DFT results

Q: What does r2SCAN with spin–orbit coupling give for SnAg2SrSe2S2 (space group No. 5) (remark: The undoped crystal's own electrons and holes change the coefficient by 10 μV/K or more up to 10¹⁸ per cm³ at 600 K and up to 10¹⁹ at 900 K, and the second set's often at heavier doping and lower temperature too. Those values hang on the gap, and on giving electrons and holes the same relaxation time. r2SCAN usually makes a gap too narrow. HSE06 gives these bands a gap of 0.83 eV)?
A: The undoped Seebeck coefficient with scattering by density of states (300 K) is -293 μV/K, the undoped Seebeck coefficient with scattering by density of states (600 K) is -158 μV/K and the undoped Seebeck coefficient with scattering by density of states (900 K) is -93 μV/K.

Q: What does HSE06 with spin–orbit coupling give for ordered GeSe0.75S0.25 (space group No. 2)?
A: The undoped Seebeck coefficient with scattering by density of states (900 K) is -400 μV/K.

Task: estimate the r2SCAN with spin–orbit coupling result for Bi4O4Se3 (space group No. 38) (remark: The undoped crystal's own electrons and holes change the coefficient by 10 μV/K or more up to 10¹⁹ per cm³ at 600 K and up to 10¹⁹ at 900 K, and the second set's often at heavier doping and lower temperature too. Those values hang on the gap, and on giving electrons and holes the same relaxation time. r2SCAN usually makes a gap too narrow. HSE06 gives these bands a gap of 0.71 eV).
Answer: undoped Seebeck coefficient with scattering by density of states (600 K) 99 μV/K and undoped Seebeck coefficient with scattering by density of states (900 K) 95 μV/K

Task: estimate the r2SCAN with spin–orbit coupling result for CuNb13O33 (space group C2/m) (remark: The undoped crystal's own electrons and holes change the coefficient by 10 μV/K or more up to 10¹⁹ per cm³ at 900 K, and the second set's often at heavier doping and lower temperature too. Those values, of which some even have their sign reversed, hang on the gap, and on giving electrons and holes the same relaxation time. r2SCAN usually makes a gap too narrow. HSE06 gives these bands a gap of 1.95 eV; The holes are so heavy that they may hop rather than move in bands, which the calculation assumes).
Answer: undoped Seebeck coefficient with scattering by density of states (600 K) -805 μV/K and undoped Seebeck coefficient with scattering by density of states (900 K) -537 μV/K